Computed values

* Fe2LaPbO6 (R32): PET-OMat-S (machine-learned potential) volume of the unit cell (hexagonal axes, Z = 3) 372.4 Å³
* Os4Tc4CN (P3m1): r2SCAN volume of the unit cell 123.1 Å³, number of formula units Z 1, volume per atom 12.31 Å³
* cubic perovskite ZrPbO3: PBEsol volume of the unit cell (5 atoms) 71.01 Å³
* GaLaSe2 (P2_1): AM05 volume of the unit cell (8 atoms) 196.0 Å³
* C2CdN2Se2 (P21/c): r²SCAN+D3(BJ) volume of the unit cell 281.0 Å³, number of atoms in the cell 14
* NaGaO2 (R-3m): MACE-MPA-0 (machine-learned potential) volume of the unit cell (hexagonal axes) 152.7 Å³, number of atoms in the cell 12
* Ni4Sc2YGe4 (Immm): r2SCAN volume of the unit cell (22 atoms) 339.5 Å³, volume per atom 15.43 Å³
* MgLi2Br4 (Cmmm): r2SCAN volume of the unit cell (Z = 2) 331.9 Å³